Simulation summary

We ran HSE on ZrIr2In (space group Pmmm) and found that its unit cell volume is 68.38 Å³ and its number of atoms in the cell is 4. When K3NaH4 (space group R-3m) is calculated with r2SCAN+rVV10, the unit cell volume (hexagonal axes, 24 atoms) is 477.6 Å³. We ran r²SCAN on orthorhombic Ca₇TiN₆ (space group Ibam, #72) and found that its unit cell volume (Z = 4) is 916.2 Å³. We ran r²SCAN on cubic RbSnBr₃ (space group Pm3̄m, #221) and found that its unit cell volume (Z = 1) is 196.3 Å³. When C54-TiSi₂ is calculated with r²SCAN, the unit cell volume (Z = 8) is 335.3 Å³. We ran SevenNet-0 (machine-learned potential) on rhombohedral Sr₃TaNbO₈ (space group R3m, #160) and found that its unit cell volume (hexagonal axes) is 638.3 Å³ and its number of atoms in the cell is 39. When FrCrTe2 (space group R-3m) is calculated with HSE, the unit cell volume (hexagonal axes, Z = 3) is 403.1 Å³. When LaNi2Be2 (space group I4/mmm) is calculated with r²SCAN, the unit cell volume (10 atoms) is 145.3 Å³. When monoclinic Zr₂WTiTe₈ (space group C2/m, #12) is calculated with rVV10, the unit cell volume (24 atoms) is 694.5 Å³ and the volume per atom is 28.94 Å³. We ran HSE on hexagonal TiN (space group P6̄m2, #187) and found that its unit cell volume (2 atoms) is 19.32 Å³. When orthorhombic Ni₃Pt₃Ga₂ (space group Pmmm, #47) is calculated with r²SCAN, the unit cell volume (Z = 1) is 105.4 Å³. We ran r²SCAN on monoclinic Y₂Os₃B₅ (space group C2, #5) and found that its unit cell volume is 273.8 Å³ and its number of formula units Z is 2. We ran PET-OMat-S (machine-learned potential) on trigonal PtAs (space group P3̄m1, #164) and found that its unit cell volume (Z = 2) is 79.77 Å³. When tetragonal KAg₂VO₄ (space group I4̄2m, #121) is calculated with HSE, the unit cell volume (Z = 2) is 252.9 Å³. We ran PBE+U on tetragonal CoVBiO₆ (space group P4₂nm, #102) and found that its unit cell volume (Z = 2) is 208.8 Å³. When trigonal Pb₅MgSeTe₅ (space group P3m1, #156) is calculated with GFN1-xTB (tight binding), the unit cell volume (Z = 1) is 339.6 Å³ and the volume per atom is 28.30 Å³. When orthorhombic RhIn₄ (space group Amm2, #38) is calculated with r²SCAN, the unit cell volume is 692.1 Å³ and the number of formula units Z is 6. We ran r²SCAN on orthorhombic ThHfN₃ (space group Cmce, #64) and found that its unit cell volume is 621.6 Å³, its number of formula units Z is 8 and its volume per atom is 15.54 Å³. When B2 ZrCu is calculated with r²SCAN, the unit cell volume is 34.72 Å³ and the number of formula units Z is 1. We ran r²SCAN on rhombohedral HoTlSe₂ (space group R3̄m, #166) and found that its unit cell volume (hexagonal axes) is 346.6 Å³ and its number of atoms in the cell is 12. When MgHf4N5 (space group I4/m) is calculated with PET-OMat-S (machine-learned potential), the unit cell volume is 228.6 Å³ and the number of atoms in the cell is 20. We ran vdW-DF2 on Hf₂InC MAX phase and found that its unit cell volume (8 atoms) is 150.6 Å³ and its volume per atom is 18.83 Å³. We ran GGA-PBEsol on tetragonal YRhSi₃ (space group I4mm, #107) and found that its unit cell volume is 165.9 Å³ and its number of formula units Z is 2. When trigonal IrNiCu (space group P3m1, #156) is calculated with GGA-PBE, the unit cell volume is 38.28 Å³ and the number of atoms in the cell is 3.